When Ti3PbO (Cmcm) is calculated with DFT-PBEsol, the density of states N(E) averaged over approximately EF ± 0.2 eV is 0.810 states/eV per atom.
When InAlCr2O6 (R3, #146) is calculated with r2SCAN+U, the E_hull is 54 meV atom⁻¹ and the ρ_calc is 5.60 g/cm3.
When Ca8Ti7SiO24 (P-1) is calculated with B3LYP, the E_form is -3.39 eV/atom.
When WAs2O7 (P1, #1) is calculated with DFT-r2SCAN, the ρ_calc is 5.18 g/cm3, the E_compound − E_competing phases is 85 meV atom⁻¹ and the cohesive energy of the solid is 4.94 eV/atom.